With r2SCAN+rVV10, we obtain for triclinic C18H22NiO14 (P-1, no. 2) a net magnetization of 0.0 μB per atom.